Simulation summary

[PET-MAD-S 1.6 (machine-learned potential)] vanadium molybdenum cobalt silicide (VMoCo₂Si₂) in Pmn2₁: unit-cell volume = 144.5 Å³, number of atoms in the cell = 12
[SevenNet-0 (machine-learned potential)] Hf-Sc-Ni compound HfSc₃Ni₂ in Fmm2: volume of the conventional unit cell = 454.7 Å³, number of atoms in the cell = 24
[DFT-PBEsol] Mn-Co compound MnCo₂ in P3̄m1: volume of the unit cell (3 atoms) = 29.94 Å³
[SevenNet-l3i5 (machine-learned potential)] CrPd12 in Im-3 (remark: not the ground state): unit cell volume (Z = 2) = 408.3 Å³, volume per atom = 15.70 Å³
[DFT (LDA)] Ta-W compound Ta₂W₅ in R3̄m: volume of the conventional unit cell (hexagonal axes, Z = 3) = 332.4 Å³
[EAM (force field)] Fe-Pt compound FePt in Pm3̄m (remark: not the ground state): volume of the conventional unit cell (2 atoms) = 24.60 Å³, volume per atom = 12.30 Å³
[DFT-r2SCAN] Au₂GeMoO₆ in P4̄: unit-cell volume (Z = 8) = 1112 Å³
[PET-MAD-S 1.6 (machine-learned potential)] lutetium bismuth phosphide (Lu₄Bi₃P) in Pm3̄m: cell volume V (8 atoms) = 216.8 Å³, volume per atom = 27.10 Å³
[PBE+D3(BJ)] cerium lanthanum telluride (CeLaTe₆) in Amm2: volume of the unit cell (Z = 2) = 487.9 Å³
[r²SCAN+U] potassium titanium fluoride (K₂TiF₅) in Pmmm: unit cell volume (Z = 1) = 142.9 Å³
[PET-OMat-S (machine-learned potential)] Al₃Ga₃S₆TeSe₂ in Cm: cell volume V (30 atoms) = 731.1 Å³, volume per atom = 24.37 Å³
[HSE06+D3(BJ)] Ti3Se2Te4 in P-3m1: unit-cell volume = 205.9 Å³, number of atoms in the cell = 9, volume per atom = 22.88 Å³
[DFT-r2SCAN] BeHgGeTe₄ in I4̄: cell volume = 428.8 Å³, number of formula units Z = 2
[vdW-DF-cx] RbCdCO₃H in P6̄m2: volume of the unit cell (Z = 1) = 99.32 Å³
[DFT-r2SCAN] GaAlB2P4 in Amm2: volume of the conventional unit cell = 252.5 Å³, number of atoms in the cell = 16
[DFT-r2SCAN] Nb5Ag in Cmmm: unit-cell volume = 213.6 Å³, number of atoms in the cell = 12
[DFT-r2SCAN] strontium gallium nitride (Sr₃GaN₃) in P6₃/m: cell volume = 268.4 Å³, number of atoms in the cell = 14
[PET-OMAD-S (machine-learned potential)] GeSi₂N₄ in Imma: unit cell volume = 247.7 Å³, number of atoms in the cell = 28
[r²SCAN+rVV10] Rb2Sn2O3 in R-3m: cell volume V (hexagonal axes, Z = 3) = 475.2 Å³
[MACE-MPA-0+D3(BJ) (machine-learned potential)] magnesium silver indium telluride (MgAgInTe₃) in P1: cell volume (6 atoms) = 200.2 Å³, volume per atom = 33.36 Å³
[DFT-r2SCAN] ZnGaGeN₃ in P2₁: conventional cell volume = 272.2 Å³, number of formula units Z = 4
[MS-B86bl] Hf3Ga in Pm-3n: volume of the conventional unit cell = 159.4 Å³, number of formula units Z = 2
[DFT-PBEsol] layered perovskite Sr₂VO₄: cell volume = 179.3 Å³, number of atoms in the cell = 14
[DFT-r2SCAN] BaSr3AsBiO in I4mm: unit cell volume (14 atoms) = 434.2 Å³